Computed values

formula; method; remark; shift in threshold voltage [V]; extra thickness [Å]; formation energy per cation from the crystalline oxide [eV]
(Ge,Tb)O_x-inserted amorphous SiO2/HfO2 (inserted cations: 50% Ge, 50% Tb); r2SCAN; a learned potential made the glass; -0.216; 2.66; 0.034